First-principles data

r²SCAN+rVV10 predicts that trigonal HfGe$_2$O$_6$ (P-31m) has a density of 7.55 g/cm³, an energy above competing phases of 34 meV/atom and a cohesive energy of 6.08 eV/atom. r²SCAN+rVV10 predicts that orthorhombic PtTaTe$_5$ (Cmcm) has a volume of 28 Å³/atom. DFT (r2SCAN) predicts that chalcopyrite CuAlTe$_2$ has a density of 5.24 g/cm³, an energy above competing phases of -46 meV/atom and a cohesive energy of 3.43 eV/atom. In the lab, it shows a density of 5.5 g/cm³ (chalcopyrite). DFT (r2SCAN) gives hexagonal LuAgO$_2$ (P6$_3$/mmc) a formation energy of -2.5 eV/atom. DFT-PBEsol gives rhombohedral HfVMoC$_2$ (R3m) a phonon-limited resistivity at 300 K of 22 μΩ cm. r²SCAN+rVV10 gives rhombohedral YHCl (R-3m) a density of 3.78 g/cm³, an energy above competing phases of -60 meV/atom, a cohesive energy of 4.36 eV/atom and a states at Fermi level of 0.16 per eV per atom. HSE06 defect energies in mass action gives Ga-doped 4H-SiC (10^18.5 cm⁻³) grown at 1525 °C with an anion share of 0.8 a log10 of the holes per cm³ of 16.60, a log10 of the compensating charge per cm³ of 14.05, a log10 of the solubility per cm³ of 18.17 and a supersaturation of 0.223 eV. DFT (r2SCAN) predicts that orthorhombic NpMoB$_4$ (Cmmm) has a formation energy of -0.6 eV/atom. r²SCAN+rVV10 gives hexagonal Na$_3$Bi (P6$_3$/mmc) a shear modulus of 13 GPa and a Young's modulus of 32 GPa. DFT-PBE predicts that cubic Ni$_{20}$Sn$_3$C$_6$ (Fm-3m) has a volume of 10 Å³/atom. WC predicts that monoclinic Cd$_2$Sc$_2$InGaO$_8$ (C2/m) ((010) in-plane biaxial strain of -1%) (remark: doubtful) has a hole mass (harmonic mean over directions) of 1.486 m_e. GLLB-SC predicts that an atomically thin sheet of SnS$_2$ has a calculated band gap of 2.9 eV. DFT (r2SCAN) gives K2SiP2 (Ibam) a volume of 27 Å³/atom. DFT (r2SCAN) gives hexagonal Li$_2$O (P6$_3$/mmc) a density of 2.17 g/cm³, an energy above competing phases of 192 meV/atom and a cohesive energy of 3.79 eV/atom. As measured, Li2O (Fm-3m) has a density of 2 g/cm³ (293 K) and a cohesive energy of 4.01 eV per atom (heats of formation). DFT (r2SCAN) gives orthorhombic GdPdGa$_2$ (Cmcm) a volume of 19 Å³/atom. DFT (r2SCAN) gives tetragonal CaPb (P4/mmm) a density of 6.98 g/cm³, an energy above competing phases of -44 meV/atom, a cohesive energy of 3.11 eV/atom and a states at Fermi level of 0.33 per eV per atom.